beta-gallium(II) sulfide / DD-r2SCANH with spin-orbit coupling / excess of the least direct gap over the band gap by DD-r2SCANH 0.48 eV
AgScSe2 (space group P3m1) / DD-r2SCANH with spin-orbit coupling / excess of the least direct gap over the band gap by DD-r2SCANH 0.41 eV
AsISe (space group P21/c) / DD-r2SCANH with spin-orbit coupling / excess of the least direct gap over the band gap by DD-r2SCANH 0.05 eV
SSeZr (space group P-3m1) / DD-r2SCANH with spin-orbit coupling / excess of the least direct gap over the band gap by DD-r2SCANH 0.49 eV
AlK2LiP2 (space group Ibam) / DD-r2SCANH / excess of the least direct gap over the band gap by DD-r2SCANH 0.37 eV
Ag2HgS4Sn (space group I-4) / DD-r2SCANH with spin-orbit coupling / excess of the least direct gap over the band gap by DD-r2SCANH 0.00 eV
carbon dioxide (CO2) (space group I-42d) / DD-r2SCANH / excess of the least direct gap over the band gap by DD-r2SCANH 0.25 eV
N3NbZr (space group R-3) / DD-r2SCANH with spin-orbit coupling / excess of the least direct gap over the band gap by DD-r2SCANH 0.13 eV
ISe2Tl5 (space group I4/mcm) / DD-r2SCANH with spin-orbit coupling / excess of the least direct gap over the band gap by DD-r2SCANH 0.00 eV
CuLuPbSe3 (space group Cmcm) / DD-r2SCANH with spin-orbit coupling / excess of the least direct gap over the band gap by DD-r2SCANH 0.40 eV
Cl2KTl (space group P4/mmm) / DD-r2SCANH with spin-orbit coupling / excess of the least direct gap over the band gap by DD-r2SCANH 0.56 eV
MgNa2S4Si (space group C2) / DD-r2SCANH / excess of the least direct gap over the band gap by DD-r2SCANH 0.12 eV
Cl6NiRb2 (space group P-3m1) / DD-r2SCANH with spin-orbit coupling / excess of the least direct gap over the band gap by DD-r2SCANH 0.07 eV
B4O12Si3 (space group R3) / DD-r2SCANH / excess of the least direct gap over the band gap by DD-r2SCANH 0.13 eV
Ba2F6Mg (space group Fm-3m) / DD-r2SCANH with spin-orbit coupling / excess of the least direct gap over the band gap by DD-r2SCANH 0.00 eV
Ag4BrCuI4 (space group P21) / DD-r2SCANH with spin-orbit coupling / excess of the least direct gap over the band gap by DD-r2SCANH 0.00 eV